Simulation summary

When RhKCs2I6 [Fm-3m] is calculated with r2SCAN+rVV10, the unit cell volume (40 atoms) is 1679 Å³.
We ran DFT (LDA) on InGaP2 [P-4m2] and found that its cell volume V (8 atoms) is 177.7 Å³ and its volume per atom is 22.21 Å³.
When BC18O2F15 [P-1] is calculated with r2SCAN+rVV10, the unit cell volume (72 atoms) is 847.4 Å³.
When MgBe2As2 [P-3m1] is calculated with r2SCAN+rVV10, the conventional cell volume (Z = 1) is 78.80 Å³ and the volume per atom is 15.76 Å³.
When Fe3As2O8 [P-1] is calculated with DFT-PBEsol, the unit cell volume (13 atoms) is 159.8 Å³ and the volume per atom is 12.29 Å³.
We ran rVV10 on FeTaSe2Te2 [P-6m2] and found that its volume of the conventional unit cell (Z = 1) is 142.2 Å³.
We ran r2SCAN+rVV10 on Be11CAs6 [R3] and found that its unit cell volume (hexagonal axes) is 709.6 Å³, its number of atoms in the cell is 54 and its volume per atom is 13.14 Å³.
When TaNbInC [P-3m1] is calculated with MACE-MPA-0 (machine-learned potential), the unit cell volume is 129.0 Å³, the number of atoms in the cell is 8 and the volume per atom is 16.13 Å³.
We ran DFT-r2SCAN on anti-ThCr2Si2-type BiDy2O2 and found that its conventional cell volume is 200.3 Å³, its number of formula units Z is 2 and its volume per atom is 20.03 Å³.
We ran DFT-PBE on PtSr [P6_3/mmc] and found that its volume of the unit cell is 112.7 Å³, its number of atoms in the cell is 4 and its volume per atom is 28.17 Å³.
When ZnPt2Rh [C2/m] is calculated with vdW-DF2, the volume of the conventional unit cell is 129.9 Å³, the number of atoms in the cell is 8 and the volume per atom is 16.24 Å³.
We ran PBE0 on Pb4GeSe3Te2 [R-3m] and found that its unit cell volume (hexagonal axes, 30 atoms) is 894.9 Å³ and its volume per atom is 29.83 Å³.
When KY2CuTe4 [Cmcm] is calculated with DFT-r2SCAN, the unit-cell volume is 1007 Å³, the number of formula units Z is 4 and the volume per atom is 31.47 Å³.
When Ga2Sb4P5As [P3m1] is calculated with DFT-r2SCAN (remark: doubtful: it relaxed to a cell whose proportions differ from the given one's by over 8%), the conventional cell volume is 362.2 Å³, the number of atoms in the cell is 12 and the volume per atom is 30.18 Å³.
When Bi14CrO24 [P1] is calculated with DFT-HSE06, the unit-cell volume (39 atoms) is 668.1 Å³ and the volume per atom is 17.13 Å³.
When Al3GaAg12 [P4/mmm] is calculated with DFT-r2SCAN, the conventional cell volume is 267.4 Å³ and the number of atoms in the cell is 16.
When Pd7Cu4In [P-1] is calculated with SevenNet-0 (machine-learned potential), the unit cell volume is 177.6 Å³ and the number of atoms in the cell is 12.
We ran r2SCAN+rVV10 on Fe2Pb3O4Cl2 [I4/mmm] and found that its cell volume V (22 atoms) is 362.0 Å³.
We ran SevenNet-0 (machine-learned potential) on Cu2Au4Ni [I4/mmm] and found that its cell volume V is 230.4 Å³, its number of atoms in the cell is 14 and its volume per atom is 16.46 Å³.
When AlGdO3 perovskite is calculated with optB88-vdW, the cell volume V is 210.8 Å³ and the number of formula units Z is 4.
When MnCdTe2 [R3m] is calculated with DFT (LDA) (remark: not the ground state), the cell volume V (hexagonal axes) is 378.7 Å³, the number of formula units Z is 3 and the volume per atom is 31.55 Å³.
When Ti2La2O5Te [P4/mmm] is calculated with DFT-PBEsol, the unit cell volume is 153.1 Å³ and the number of formula units Z is 1.
We ran DFT-PBEsol on PbMg2S3 [P-3m1] and found that its volume of the conventional unit cell is 120.6 Å³, its number of formula units Z is 1 and its volume per atom is 20.10 Å³.
When PaCe2O6 [Immm] is calculated with DFT-r2SCAN, the unit cell volume is 245.0 Å³, the number of formula units Z is 2 and the volume per atom is 13.61 Å³.